{"formula": "Ta3Cr8Al", "sg": "P3m1, #156", "xc": "r2SCAN", "conventional cell volume (12 atoms) [Å³]": 160.7, "volume per atom [Å³]": 13.39}
{"formula": "BaNb7O9", "sg": "P4/mmm, #123", "xc": "r2SCAN", "conventional cell volume (Z = 1) [Å³]": 219.6}
{"formula": "AlGeTe", "sg": "R-3m, #166", "xc": "r2SCAN", "conventional cell volume (hexagonal axes) [Å³]": 523.4, "number of atoms in the cell": 18}
{"formula": "Ni7H8", "sg": "Fm-3m, #225", "xc": "r2SCAN", "conventional cell volume [Å³]": 383.4, "number of formula units Z": 4, "volume per atom [Å³]": 6.390}
{"formula": "Hg3Cd", "sg": "Fm-3m, #225", "xc": "r2SCAN", "conventional cell volume [Å³]": 400.3, "number of atoms in the cell": 16, "volume per atom [Å³]": 25.02}
{"formula": "CdHg4Se5", "sg": "I-4, #82", "xc": "r2SCAN", "conventional cell volume (20 atoms) [Å³]": 590.6, "volume per atom [Å³]": 29.53}
{"formula": "Heusler Pd2HfAl", "sg": "Fm-3m, #225", "xc": "revPBE", "conventional cell volume [Å³]": 270.4, "number of atoms in the cell": 16}
{"formula": "CaPt3Al2", "sg": "P6/mmm, #191", "xc": "r2SCAN+D3(BJ)-ATM", "conventional cell volume [Å³]": 104.7, "number of formula units Z": 1}
{"formula": "Sc4AlN5", "sg": "R-3m", "xc": "SevenNet-l3i5+D3(BJ) (machine-learned potential)", "conventional cell volume (hexagonal axes) [Å³]": 318.2, "number of formula units Z": 3}
{"formula": "Ba2CdSeO6", "sg": "Fm-3m, #225", "xc": "mBEEF", "conventional cell volume [Å³]": 557.0, "number of atoms in the cell": 40}
{"formula": "AgCuHgSnTe4", "sg": "I-4, #82", "xc": "r2SCAN", "conventional cell volume (Z = 2) [Å³]": 512.8}
{"formula": "DyRh2Ge2", "sg": "I4/mmm", "xc": "r2SCAN", "conventional cell volume (10 atoms) [Å³]": 173.1}
{"formula": "cubic CuRh2O4", "xc": "MACE-MPA-0 (machine-learned potential)", "conventional cell volume (56 atoms) [Å³]": 639.5}
{"formula": "TiV3Mo2C3", "sg": "P3m1, #156", "xc": "optPBE-vdW", "conventional cell volume (9 atoms) [Å³]": 106.8}
{"formula": "K2ScBO4", "sg": "F-43m, #216", "xc": "r2SCAN", "conventional cell volume (Z = 4) [Å³]": 483.0}
{"formula": "NiAg3", "sg": "I4/mmm", "xc": "PBEsol", "conventional cell volume [Å³]": 120.2, "number of atoms in the cell": 8}
{"formula": "CuAl3", "sg": "P-3m1, #164", "xc": "EAM (force field)", "conventional cell volume (Z = 1) [Å³]": 62.60}
{"formula": "Na3NbS4", "sg": "I-43m", "xc": "r2SCAN", "conventional cell volume (16 atoms) [Å³]": 362.2}
{"formula": "PtTi2Te4", "sg": "P3, #143", "xc": "r2SCAN+rVV10", "conventional cell volume [Å³]": 1544, "number of formula units Z": 8}
{"formula": "Sb2TeS2", "sg": "P2/c, #13", "xc": "optB86b-vdW", "conventional cell volume [Å³]": 279.1, "number of formula units Z": 2}
{"formula": "AlW2Mo3", "sg": "Pm, #6", "xc": "EAM (force field)", "conventional cell volume [Å³]": 97.19, "number of atoms in the cell": 6}
{"formula": "CaYPt2", "sg": "C2, #5", "xc": "BEEF-vdW", "conventional cell volume [Å³]": 184.6, "number of atoms in the cell": 8}
{"formula": "MgCd4Te5", "sg": "I-4m2, #119", "xc": "WC", "conventional cell volume (20 atoms) [Å³]": 686.3, "volume per atom [Å³]": 34.31}
{"formula": "Gd2OSe2", "sg": "Pnma, #62", "xc": "r2SCAN", "conventional cell volume [Å³]": 454.2, "number of formula units Z": 4}
{"formula": "CeCo2Ge2", "sg": "I4/mmm, #139", "xc": "PBEsol", "conventional cell volume [Å³]": 158.2, "number of formula units Z": 2, "volume per atom [Å³]": 15.82}
{"formula": "ZnMnCl4", "sg": "Cmcm, #63", "xc": "r2SCAN+U+rVV10", "conventional cell volume (Z = 4) [Å³]": 542.4}
{"formula": "Tb12P3Se10", "sg": "P-1, #2", "xc": "r2SCAN", "conventional cell volume (25 atoms) [Å³]": 615.5}
{"formula": "TiW3CN3", "sg": "Pmm2, #25", "xc": "LDA", "conventional cell volume (8 atoms) [Å³]": 78.49}
{"formula": "Mg29Hf6BiN4", "sg": "P3m1, #156", "xc": "r2SCAN", "conventional cell volume (40 atoms) [Å³]": 826.4}
{"formula": "MnCo3", "sg": "P-6m2, #187", "xc": "MEAM (force field)", "conventional cell volume [Å³]": 45.04, "number of formula units Z": 1, "volume per atom [Å³]": 11.26}
{"formula": "Gd2Te3", "sg": "R-3, #148", "xc": "r2SCAN+rVV10", "conventional cell volume (hexagonal axes) [Å³]": 2210, "number of formula units Z": 12}
{"formula": "Mg2ZnCd3Se4Te2", "sg": "Cm, #8", "xc": "HSE06", "conventional cell volume [Å³]": 703.7, "number of formula units Z": 2}